First-principles data

1. BaSr2TiO5 (P4/ncc), (101)-oriented surface: r²SCAN+U surface ionization energy 4.55 eV
2. AuCoF6, Ni substituting for Co in a sheet, 1 in 4: PBEsol ionization potential 7.93 eV
3. ordered AlP0.4As0.6 (C2), (100)-oriented surface, slab thickness = 13.3 Å: r²SCAN+D4 surface ionization energy 5.12 eV
4. Ba5Bi3 (P63/mcm), (0001)-oriented surface, terminated by a half layer of Ba over Ba3Bi3, from the bulk band edges: HSE06 surface ionization energy 2.12 eV